Simulation summary

1. ZnPt2Pd8 (C2/m, #12): r²SCAN EFG V_zz (Zn) 0.40 ×10²¹ V/m², η_Q(Zn) 0.38, magnitude of the Zn quadrupole coupling constant 1.18 MHz, maximum zinc nuclear quadrupole resonance (NQR) frequency 0.343 MHz